{"formula": "La2Ti2O7", "sg": "P21, No. 4", "case": "C_i defect", "xc": "r²SCAN, against HSE06's band edges", "depth of the donor charge transition level from the CBM [eV]": 1.11, "acceptor energy level EA measured from the top of the valence band [eV]": 3.37, "distance of the deepest charge transition level from the closer band edge [eV]": 1.11}
{"formula": "BeZnPo2", "sg": "I-42d", "case": "interstitial H", "xc": "r²SCAN, against HSE06's band edges", "depth of the donor charge transition level from the CBM [eV]": 0.83, "acceptor energy level EA measured from the top of the valence band [eV]": 0.56, "distance of the deepest charge transition level from the closer band edge [eV]": 0.56, "formation energy of interstitial H⁺ with the Fermi level at the valence band maximum [eV]": 1.44}
{"formula": "Ca2Bi10O17", "sg": "P1, No. 1", "case": "Li_i defect", "xc": "r²SCAN+rVV10, against HSE06's band edges", "depth of the donor charge transition level from the CBM [eV]": 0.73, "acceptor energy level EA measured from the top of the valence band [eV]": 2.75, "distance of the deepest charge transition level from the closer band edge [eV]": 0.73}
{"formula": "Al2SnO5", "sg": "Cmcm, No. 63", "case": "Ni_i defect", "xc": "r²SCAN, against HSE06's band edges", "depth of the donor charge transition level from the CBM [eV]": 1.05, "acceptor energy level EA measured from the top of the valence band [eV]": 4.83, "distance of the deepest charge transition level from the closer band edge [eV]": 2.10}
{"formula": "danburite (CaSi2B2O8)", "case": "Cu_i defect", "xc": "r²SCAN, against HSE06's band edges", "depth of the donor charge transition level from the CBM [eV]": 2.25, "distance of the deepest charge transition level from the closer band edge [eV]": 2.25, "acceptor energy level EA measured from the top of the valence band [eV]": 5.43}
{"formula": "BaSiO3", "sg": "R-3m", "case": "interstitial Al", "xc": "a hydrogen-like model (on r²SCAN's band mass)", "remark": "a hydrogen-like estimate", "depth of the donor charge transition level from the CBM [eV]": 0.01}
{"formula": "Sc2TiO5", "sg": "Cmc21, No. 36", "case": "Al_Ti defect", "xc": "r²SCAN, against HSE06's band edges", "depth of the donor charge transition level from the CBM [eV]": 3.86}
{"formula": "Bi7Ta3O18", "sg": "C2/m", "case": "Ti on Bi's site", "xc": "r²SCAN, against HSE06's band edges", "depth of the donor charge transition level from the CBM [eV]": 1.00, "acceptor energy level EA measured from the top of the valence band [eV]": 2.54, "distance of the deepest charge transition level from the closer band edge [eV]": 1.00}